AuPd3Ta [No. 12] / r²SCAN / DOS at the Fermi level (SOC included) 0.38 per eV per atom
Pd4TiZrHfAs4 [No. 6] / r²SCAN / DOS at the Fermi level (SOC included) 0.10 per eV per atom
Os [P63/mmc] / r²SCAN / DOS at the Fermi level (SOC included) 0.59 per eV per atom / cohesive energy per atom with spin-orbit coupling (SOC) 7.79 eV/atom; vs lab value: cohesive energy = 788.3 kJ/mol (enthalpy of atomisation)
RhY2Sb [No. 38] / r²SCAN / DOS at the Fermi level (SOC included) 0.31 per eV per atom
U3ZrSb5 [P63/mcm] / r²SCAN+rVV10 / DOS at the Fermi level (SOC included) 0.61 per eV per atom
L12 Pt3Zr / r²SCAN / DOS at the Fermi level (SOC included) 0.10 per eV per atom / cohesive energy per atom with spin-orbit coupling (SOC) 6.33 eV/atom
Sn3Pd12Sb [No. 123] / r²SCAN / DOS at the Fermi level (SOC included) 0.22 per eV per atom
SnIr2Sb [No. 26] / r²SCAN / DOS at the Fermi level (SOC included) 0.22 per eV per atom
SnPd7Sb2 [No. 139] / r²SCAN / DOS at the Fermi level (SOC included) 0.27 per eV per atom
Sn4PdRh3Ba2 [No. 115] / r²SCAN / DOS at the Fermi level (SOC included) 0.72 per eV per atom
Y3CSb [No. 63] / r²SCAN / DOS at the Fermi level (SOC included) 0.65 per eV per atom
ZnFeHf2 [No. 123] / r²SCAN / DOS at the Fermi level (SOC included) 0.58 per eV per atom / cohesive energy per atom with spin-orbit coupling (SOC) 4.74 eV/atom
La3GeSb [No. 63] / r²SCAN+rVV10 / DOS at the Fermi level (SOC included) 0.70 per eV per atom
TiPt2Zn2 [C2/m] / r²SCAN / DOS at the Fermi level (SOC included) 0.46 per eV per atom / cohesive energy per atom with spin-orbit coupling (SOC) 4.24 eV/atom
IrNi2Hf2 [No. 127] / r²SCAN / DOS at the Fermi level (SOC included) 0.86 per eV per atom / cohesive energy per atom with spin-orbit coupling (SOC) 6.16 eV/atom
La2Rh3IrGa4 [P-4m2] / r²SCAN / DOS at the Fermi level (SOC included) 0.44 per eV per atom